Simulation summary

Rh1 Sb1 (P6_3/mmc, #194) | r2SCAN meta-GGA | energy above the convex hull: 8 meV/atom | E_coh: 4.51 eV atom⁻¹ | density of states at the Fermi level: 0.43 per eV per atom | bare linear specific-heat coefficient γb: 2.04 mJ/(mol K²) | density: 9.73 g/cm^3 | energy of formation including the spin-orbit interaction: -0.508 eV atom⁻¹ [expt.: Rh1 Sb1 (Pnma): density = 10.27 g/cm³ (X-ray density)]
SnP (I4mm) | PET-OMAD-S (machine-learned potential) | standard entropy at 298.15 K: 70.30 J/(mol K)
As4 Ca4 In1 Li1 (P2_1, #4) | a learned potential, harmonic, on a structure that the potential relaxed and DFT didn't | edge ratio ν_high/ν_low of the lowest-lying vibrational band gap predicted by an ML potential (1 for a gapless spectrum): 1.06 | zero-point energy from a machine-learned potential: 31.6 meV/atom | vibrational contribution to the entropy at T = 298 K (ML potential): 337 J/(mol K)
Mo1 Se4 Te2 V2 (P3m1, #156) | r2SCAN+rVV10 | energy above the convex hull: 111 meV/atom | E_coh: 4.16 eV atom⁻¹ | density of states at the Fermi level: 0.21 per eV per atom | bare linear specific-heat coefficient γb: 4.41 mJ/(mol K²) | density: 6.18 g/cm^3 | energy of formation including the spin-orbit interaction: -0.638 eV atom⁻¹
Ag1 Ba2 Ge4 Zn3 (P-4m2, #115) | r2SCAN meta-GGA | energy above the convex hull: 34 meV/atom | E_coh: 3.08 eV atom⁻¹ | density of states at the Fermi level: 0.31 per eV per atom | bare linear specific-heat coefficient γb: 7.4 mJ/(mol K²) | density: 6.56 g/cm^3
Ga1 Mg1 Pt6 (P4/mmm, #123) | r2SCAN meta-GGA | energy above the convex hull: 9 meV/atom | E_coh: 5.37 eV atom⁻¹ | density of states at the Fermi level: 0.70 per eV per atom | bare linear specific-heat coefficient γb: 13.12 mJ/(mol K²) | density: 17.46 g/cm^3 | energy of formation including the spin-orbit interaction: -0.514 eV atom⁻¹
Ir1 Sc6 Sn2 (P-62m, #189) | r2SCAN meta-GGA | energy above the convex hull: 37 meV/atom | E_coh: 4.92 eV atom⁻¹ | density of states at the Fermi level: 0.68 per eV per atom | bare linear specific-heat coefficient γb: 14.40 mJ/(mol K²) | density: 5.72 g/cm^3 | energy of formation including the spin-orbit interaction: -0.717 eV atom⁻¹
amorphous Ti0.83Al0.17O1.915 | r2SCAN+rVV10 (remark: a learned potential made the glass) | vibrational entropy at 300 K: 1.95 k_B per atom | ZPE: 77.6 meV/atom